First-principles data

Compound & Symmetry & Theory & Result \\
\hline
ZrInLiS4 & Imma, no. 74 & r²SCAN & minimum lithium–sulfur bond distance d_min 2.44 Å; minimum zirconium–sulfur bond distance d_min 2.57 Å; minimum indium–sulfur bond distance d_min 2.59 Å \\
Ti3PdAl2C & Fd-3m & r²SCAN & minimum titanium–carbon bond distance d_min 2.16 Å; minimum palladium–aluminum bond distance d_min 2.52 Å \\
VTaScO6 & P4_2nm, no. 102 & r²SCAN+U & minimum vanadium–oxygen bond distance d_min 1.91 Å; minimum tantalum–oxygen bond distance d_min 1.97 Å; minimum scandium–oxygen bond distance d_min 2.06 Å \\
Ag4TiSc & P4/mmm, no. 123 & r²SCAN & minimum titanium–silver bond distance d_min 2.84 Å; minimum Ag–Ag interatomic distance 2.85 Å; minimum scandium–silver bond distance d_min 2.89 Å \\
Pd5MnAs & P4/mmm, no. 123 & r²SCAN & minimum palladium–arsenic bond distance d_min 2.49 Å; minimum manganese–palladium bond distance d_min 2.79 Å; minimum Pd–Pd interatomic distance 2.79 Å \\
Fe8ZrYB2 & P6/mmm, no. 191 & r²SCAN & minimum iron–boron bond distance d_min 2.08 Å; minimum Fe–Fe interatomic distance 2.48 Å; minimum yttrium–iron bond distance d_min 2.89 Å; minimum zirconium–boron bond distance d_min 2.89 Å \\
NpGaYO6 & P-31c, no. 163 & r²SCAN & minimum gallium–oxygen bond distance d_min 2.00 Å; minimum neptunium–oxygen bond distance d_min 2.07 Å; minimum yttrium–oxygen bond distance d_min 2.29 Å \\
NiHo2B4O10 & P2_1/c, no. 14 & r²SCAN+U & minimum boron–oxygen bond distance d_min 1.41 Å; minimum nickel–oxygen bond distance d_min 2.00 Å; minimum holmium–oxygen bond distance d_min 2.21 Å \\
Co2ZnSe4 & Fd-3m, no. 227 & r²SCAN & minimum cobalt–selenium bond distance d_min 2.39 Å; minimum zinc–selenium bond distance d_min 2.44 Å \\
BaNdCuO5B & P4bm, no. 100 & r²SCAN+U & minimum boron–oxygen bond distance d_min 1.38 Å; minimum copper–oxygen bond distance d_min 1.94 Å; minimum neodymium–oxygen bond distance d_min 2.48 Å; minimum barium–oxygen bond distance d_min 2.80 Å \\
Cu2Li3HP4O14 & P-1, no. 2 & r²SCAN+U & minimum hydrogen–oxygen bond distance d_min 1.19 Å; minimum phosphorus–oxygen bond distance d_min 1.50 Å; minimum lithium–oxygen bond distance d_min 1.90 Å; minimum copper–oxygen bond distance d_min 1.93 Å \\
RuPaCrO6 & P-31c, no. 163 & r²SCAN+U & minimum chromium–oxygen bond distance d_min 1.99 Å; minimum ruthenium–oxygen bond distance d_min 2.02 Å; minimum protactinium–oxygen bond distance d_min 2.17 Å \\
InVI2F & P4/mmm & r²SCAN+U+rVV10 & minimum vanadium–fluorine bond distance d_min 2.03 Å; minimum vanadium–iodine bond distance d_min 2.89 Å; minimum indium–iodine bond distance d_min 3.54 Å \\
Ni4Ca3Ge4 & Immm, no. 71 & r²SCAN & minimum nickel–germanium bond distance d_min 2.32 Å; minimum calcium–germanium bond distance d_min 3.06 Å; minimum calcium–nickel bond distance d_min 3.11 Å \\
BaRhSn5 & P4/mmm & r²SCAN & minimum rhodium–tin bond distance d_min 2.82 Å; minimum barium–tin bond distance d_min 3.39 Å \\
Sc3CuZn2 & Cmmm & r²SCAN & minimum scandium–copper bond distance d_min 2.80 Å; minimum scandium–zinc bond distance d_min 2.86 Å \\
PdAgZnIn & F-43m & r²SCAN & minimum silver–zinc bond distance d_min 2.78 Å; minimum palladium–indium bond distance d_min 2.78 Å; minimum palladium–zinc bond distance d_min 2.78 Å \\
ThCe2Sr3P6 & C2/m, no. 12 & r²SCAN+rVV10 & minimum cerium–phosphorus bond distance d_min 2.87 Å; minimum thorium–phosphorus bond distance d_min 2.90 Å; minimum strontium–phosphorus bond distance d_min 3.09 Å \\
AuCdKS2 & P2/c, no. 13 & r²SCAN+rVV10 & minimum gold–sulfur bond distance d_min 2.31 Å; minimum cadmium–sulfur bond distance d_min 2.61 Å; minimum potassium–sulfur bond distance d_min 3.18 Å \\
YSb3S6 & P21/m & r²SCAN+rVV10 & minimum antimony–sulfur bond distance d_min 2.45 Å; minimum yttrium–sulfur bond distance d_min 2.79 Å \\
Ce2H2IBr3 & P3m1, no. 156 & r²SCAN+rVV10 & minimum cerium–hydrogen bond distance d_min 2.35 Å; minimum cerium–bromine bond distance d_min 3.03 Å; minimum hydrogen–iodine bond distance d_min 3.20 Å \\
Li3Zn2SbO6 & C2/m & r²SCAN & minimum antimony–oxygen bond distance d_min 1.99 Å; minimum zinc–oxygen bond distance d_min 2.11 Å; minimum lithium–oxygen bond distance d_min 2.13 Å \\
Ir4Rh3Cr2 & C2/m, no. 12 & r²SCAN & minimum chromium–iridium bond distance d_min 2.65 Å; minimum Rh–Rh interatomic distance 2.66 Å; minimum chromium–rhodium bond distance d_min 2.67 Å \\
PbNaRbF6 & P312, no. 149 & r²SCAN & minimum lead–fluorine bond distance d_min 2.08 Å; minimum sodium–fluorine bond distance d_min 2.30 Å; minimum rubidium–fluorine bond distance d_min 2.83 Å \\
IrRhTi & P6_3/mmc, no. 194 & r²SCAN & minimum titanium–rhodium bond distance d_min 2.48 Å; minimum Ir–Ir interatomic distance 2.68 Å \\
Rb3Ce2NdSe6 & C2/m & r²SCAN+rVV10 & minimum neodymium–selenium bond distance d_min 2.98 Å; minimum cerium–selenium bond distance d_min 3.00 Å; minimum rubidium–selenium bond distance d_min 3.44 Å \\
Fe2MgLaO6 & P1, no. 1 & r²SCAN+U & minimum iron–oxygen bond distance d_min 1.89 Å; minimum magnesium–oxygen bond distance d_min 2.06 Å; minimum lanthanum–oxygen bond distance d_min 2.33 Å \\
BaAu5Ga2 & Pnma & r²SCAN & minimum gold–gallium bond distance d_min 2.53 Å; minimum barium–gold bond distance d_min 3.37 Å \\
SrNiSn3 & Pmn21 & r²SCAN & minimum nickel–tin bond distance d_min 2.48 Å; minimum strontium–nickel bond distance d_min 3.14 Å \\
RhUSi & Pnma, no. 62 & r²SCAN & minimum rhodium–silicon bond distance d_min 2.47 Å; minimum uranium–rhodium bond distance d_min 2.93 Å \\
Ti8S3 & C2/m, no. 12 & r²SCAN & minimum titanium–sulfur bond distance d_min 2.43 Å \\
C12H22CoN4O6 & P-1, no. 2 & r²SCAN+rVV10 & minimum hydrogen–oxygen bond distance d_min 0.98 Å; minimum hydrogen–carbon bond distance d_min 1.08 Å; minimum carbon–oxygen bond distance d_min 1.25 Å; minimum nitrogen–carbon bond distance d_min 1.33 Å; minimum nitrogen–cobalt bond distance d_min 2.10 Å \\